Al$_2$Pt$_3$Ce (P6/mmm, #191) by r²SCAN -> volume of the conventional unit cell 107.5 Å³, number of formula units Z 1, volume per atom 17.91 Å³